First-principles data

Task: estimate the AMSET without the carriers' screening of phonons (r2SCAN's bands fitted to HSE06's, with spin-orbit coupling) result for Rb2GeS3 (#12) (temperature: 600, bands: hse06, carriers: holes, doping: 19).
Answer: mobility of holes at 600 K by AMSET 0.0 cm²/(V s), mobility of holes at 600 K by AMSET along the second-best axis 0.0 cm²/(V s), share of polar phonons in the pure crystal's scattering of holes at 600 K 97 %, rate at which polar phonons scatter holes in the pure crystal at 600 K 1782.0 per ps, mobility with 10¹⁹ holes per cm³ at 600 K by AMSET 0.0 cm²/(V s) and conductivity with 10¹⁹ holes per cm³ at 600 K by AMSET 0.00 S/cm